First-principles data

* NaKPH [P3m1, no. 156]: PET-OMat-S (machine-learned potential) unit cell volume 94.86 Å³, number of atoms in the cell 4, volume per atom 23.72 Å³